r²SCAN run on crystalline W3Mo–a-ZrO2 interface, interfacial oxygen 2 nm⁻² (remark: a learned potential made the glass) finished: work function of the parted electrode = 4.982 eV, unrelaxed work of separation = 3.304 J/m²
r2SCAN+U run on TiNb3(PO4)6 in P1, #1 finished: bulk modulus = 73 GPa